Calculated properties

Within HSE, CaAlO(BO3) (Ccc2) is found to have a magnetization M of 0.00 μ_B/atom.
Electron carriers in copper mercury aluminum selenide (CuHg2AlSe4) (I-4) was studied in HSE06 + SOC, where its S at carrier concentration 1e+18 cm⁻³ and T = 300 K equals -194 uV/K and its S at carrier concentration 1e+19 cm⁻³ and T = 300 K equals -62 uV/K.
monoclinic potassium hexachlorotellurate was studied in r2SCAN+rVV10, where its rms displacement of Cl along the a axis at 298 K equals 0.208 Å, its Cl rms displacement from equilibrium along b, ⟨u_b²⟩^(1/2), at 298 K equals 0.203 Å and its r.m.s. amplitude of thermal vibration of Cl along the c-axis at T = 298 K equals 0.192 Å.
Within r²SCAN, intermetallic NbAl (P4/mmm) is found to have a width of the hyperbolic region of 0.00 eV and a ⟨ε2^inter⟩ (800–2500 nm) of 35.
FePO4 (Cmcm) was studied in r2SCAN+U shifted to the HSE06 gap, where its photon energy at which the direct absorption coefficient reaches 1 μm⁻¹ equals 3.56 eV, its theoretical absorption onset relative to the band gap equals 0.17 eV, its photon energy at which the direct absorption coefficient reaches 10 μm⁻¹ equals 3.75 eV, its optical absorption coefficient for vertical transitions at a wavelength of 589 nm equals 0.00 per μm and its ideal solar conversion efficiency of a 0.5 micron thick PV cell without phonon-assisted absorption equals 1.0 %.
scandium gallium telluride (Sc3GaTe2) (C2/m) was studied in r²SCAN, where its L* value equals 68, its color coordinate a* equals 0.00, its color parameter b* equals 0.00 and its CIELAB chroma C* equals 0.00.
Within r2SCAN+U, MnRhSnO6 (P42nm) is found to have a hole effective density of states (Nv) at 300 K of 4.4e+20 cm⁻³, a separation of the two highest valence bands in the VBM spin channel of 0.00 eV and an energy separation between the spin-up and spin-down valence-band maxima of 0.30 eV.
Sc5Si2Te2 (Cmce) was studied in r²SCAN, where its magnetization M equals 0.22 μ_B/atom.
Within r2SCAN+rVV10 with HSE06 band edges, N on S's site in 1T-PtS2 (P-3m1) (in the growth that favours it most) is found to have a defect formation energy at the valence band maximum (q = +1) of 4.44 eV, a defect formation energy at the valence band maximum (q = 0) of 3.75 eV and a defect formation energy at the valence band maximum (q = -1) of 4.57 eV.
Within HSE, NiAu2CuSn2 (Immm) (at 16 GPa) is found to have an average DOS within approximately ±0.2 eV of the Fermi level of 0.283 states/eV per atom.
Within r²SCAN, BiCu2O2(PO4) (Pnma) is found to have an electron effective mass mn* (density of states) of 10 mₑ, an effective density of states at the conduction band edge at 300 K of 7.9e+20 cm⁻³, an energy difference from the first conduction band to the next with the same spin of 0.00 eV, a hole mass of 6.1 mₑ, a valence-band density-of-states effective mass of 5.1 mₑ and a hole effective density of states (Nv) at 300 K of 2.9e+20 cm⁻³.
CaLaCuTeS2 (Cmcm) was studied in r2SCAN+rVV10, where its E_hull equals 125 meV per atom, its cohesive energy equals 4.92 eV/atom, its density ρ equals 4.60 g/cc and its formation enthalpy with spin-orbit coupling equals -1.711 eV/atom.
Within r²SCAN, scandium titanium gallium carbide (ScTi2GaC) (P4/mmm) is found to have an unscreened Drude ħω_p of 3.40 eV, a smallest principal Drude plasma energy ħω_p of 3.31 eV, a lowest-energy plasmon of 15.44 eV, an opaque-surface solar absorptance α_sol of 52 %, a light transmittance τv of a 10 nm layer of 19 % and a width of the hyperbolic region of 0.00 eV.
Within HSE03, β-LiVPO5 is found to have a highest spin magnetic moment among all atomic sites of 1.009 μ_B.
Zn0.8125Cd0.1875Se/MgS0.5Se0.5 on Zn0.8125Cd0.1875Se(001) was studied in HSE06 + SOC, where its electron barrier from Zn0.8125Cd0.1875Se into MgS0.5Se0.5 equals 0.712 eV, its hole barrier from Zn0.8125Cd0.1875Se into MgS0.5Se0.5 equals 1.072 eV, its theoretical energy gap of Zn0.8125Cd0.1875Se equals 2.071 eV and its theoretical energy gap of MgS0.5Se0.5 equals 3.855 eV.
Within r2SCAN+U, CuTeF6 (P-1) is found to have an E_hull of 119 meV per atom, a density ρ of 4.47 g/cc and a formation enthalpy with spin-orbit coupling of -1.980 eV/atom.